First-principles data

r²SCAN run on monoclinic CrVBO5 [C2/c, No. 15] finished: energy gain of the most stable altermagnetic configuration over the lowest non-altermagnetic one = -5.5 meV per magnetic atom
r²SCAN run on monoclinic BiMoO4 [C2/c, No. 15] finished: energy gain of the most stable altermagnetic configuration over the lowest non-altermagnetic one = -56.1 meV per magnetic atom
r2SCAN+U run on melanothallite (Cu2OCl2) finished: energy gain of the most stable altermagnetic configuration over the lowest non-altermagnetic one = -3.1 meV per magnetic atom